Simulation summary

With HSE06, we obtain for MnTiF6 [R-3] a theoretical E_g of 3.94 eV.
With r²SCAN, we obtain for 6H-perovskite Ba3LuRu2O9 an effective mass of electrons of 9.90 m_0.
Calculations on La2YGa [P4/mmm] with r²SCAN yield a mean Fermi speed of 3.217 10⁵ m/s, an orientationally averaged unscreened plasma frequency of 3.511 eV, an in-plane Drude plasma frequency of 3.586 eV, a Drude ħω_p (c-axis component) of 3.356 eV, a ρ_0λ averaged over transport directions of 15.81 10⁻¹⁶ Ω m² and a basal-plane resistivity scaling figure of merit (ρ_0λ) of 15.70 10⁻¹⁶ Ω m².
With r²SCAN, we obtain for Mn3S4 [P-1] an elastic constant C11 of 93.1 GPa, an elastic constant C12 of 42.6 GPa, an elastic constant C13 of 31.6 GPa, an elastic constant C22 of 130 GPa, an elastic constant C23 of 37.9 GPa and an elastic constant C33 of 91.1 GPa.
With r²SCAN, we obtain for Ba3Pd4In4 [Immm] a ρ × λ (worst axis) of 39.7 ×10⁻¹⁶ Ω m².
With r²SCAN, we obtain for the V_H^{0} defect in EuMgH4 [Cmc21] (4a position, fractional coordinates 0, 0.07, 0.6, hydrogen-rich environment) a formation energy before geometry optimization of 1.17 eV and a net moment change of -1 μB.
Calculations on interstitial H next to interstitial O in β-Ga2O3 [C2/m] with r²SCAN yield a binding energy of the complex (H_i^{+1} + O_i^{+1} -> (H_i–O_i)^{+2}, > 0 is attractive) of -0.25 eV, a binding energy of the complex (H_i^{+1} + O_i^{0} -> (H_i–O_i)^{+1}, > 0 is attractive) of 0.30 eV and a binding energy of the complex (H_i^{+1} + O_i^{-2} -> (H_i–O_i)^{-1}, > 0 is attractive) of 1.72 eV.
With r²SCAN+rVV10, we obtain for ZnInGeAs3 [Cm] a G of 36 GPa and a modulus of elasticity in tension of 92 GPa.
Calculations on AlHfTe3 [R-3] with r²SCAN yield a frequency of the softest optical mode at the Brillouin-zone center of 51 cm^-1 and a highest zone-centre vibrational wavenumber excluding the longitudinal-optical (LO) shift of 412 cm^-1.
Calculations on Lu3Ni2Ge3 [Cmcm] with r²SCAN yield a mean Lu Bader volume of 14.9 Å3, a mean Ni Bader volume of 16.2 Å3 and a mean Ge Bader volume of 21.7 Å3.
With HSE06, we obtain for ScURe4 [P63mc] a theoretical E_g of 0.00 eV.
Calculations on PdAu4Zn3 [I4/mmm] with r²SCAN yield an interband imaginary permittivity ε″ at 3 eV of 9.5 and an interband imaginary permittivity ε″ at 5 eV of 5.2.
With r²SCAN, we obtain for the V_Zr^{0} defect in ScZrSi [P-62m] (27-site supercell) a mean outward displacement of first-shell atoms from the defect site of 0.006 angstrom and a max. displacement of host atoms of 0.275 angstrom.
With r²SCAN, we obtain for HfAu3Al [Pm-3m] an unscreened plasma energy of the conduction electrons of 4.60 eV, a lowest plasmon energy of 12.49 eV, a −ε_1/ε_2 at 633 nm of 0.76, a fraction of incident sunlight absorbed by an opaque specimen of 35 %, a visible light transmission (VLT) through a 10 nm film of 40 % and a ⟨ε_2^inter⟩ (800–2500 nm) of 44.
Calculations on MoPt2 [I4/mmm] with WC yield a DOS within ~0.4 eV of E_F of 0.719 states/eV per atom.
Calculations on bartelkeite (PbFeGe3O7(OH)2·H2O) with r²SCAN+U yield an rms displacement of H along the a axis at 298 K of 0.151 angstrom, a √⟨u_b²⟩ of H at 298 K of 0.174 angstrom and a root-mean-square displacement of hydrogen along the c axis at 298 K of 0.157 angstrom.
With r²SCAN+rVV10, we obtain for CsNpBr4 [Cmcm] a magnitude of the spin contribution to the neptunium magnetic moment in the presence of SOC of 3.56 μB.
Calculations on SrLaIn4 [Imm2] with r²SCAN yield a bulk modulus K of 48 GPa.
With HSE06, we obtain for the Li_Sr defect in Sr6SnO8 [Fm-3m] an E(+1/-1) - E_VBM of 1.05 eV and an E_CBM - E(+1/-1) of 2.92 eV.
Calculations on Ba2Ir3 [Cmce] with r²SCAN yield an elastic constant C11 of 158 GPa, an elastic constant C12 of 55.0 GPa, an elastic constant C13 of 84.2 GPa, an elastic constant C22 of 84.1 GPa, an elastic constant C23 of 50.1 GPa and an elastic constant C33 of 126 GPa.
Calculations on ZrNb5C4 [C2/m] with r²SCAN yield a N(E_F) of 0.40 per eV per atom.
With r²SCAN, we obtain for AmZr7O16 [P1] an energy above the convex hull of 32 meV atom⁻¹, a cohesive energy of 7.28 eV per atom, a ρ_calc of 6.50 g cm⁻³ and a formation energy per atom including spin-orbit coupling of -3.645 eV per atom.
Calculations on Ti2O(PO4)2 [P-1] with r²SCAN yield a conduction-band effective mass 6° off the ac-plane normal of 12 m_0, an effective mass of conduction electrons along a direction inclined 8° to the reciprocal lattice vector a* of 27 m_0 and an electron effective mass m_e* at 6° from c of 35 m_0.
With r²SCAN+U, we obtain for ordered CeOI0.5Br0.5 [P4mm] an I 5p electron count per atom (filled states) of 5.3, a DOS-weighted average of E − E_VBM over occupied I 5p states of -2.97 eV, a Br 4p electron count per atom (filled states) of 5.4 and a DOS-weighted average of E − E_VBM over occupied Br 4p states of -3.63 eV.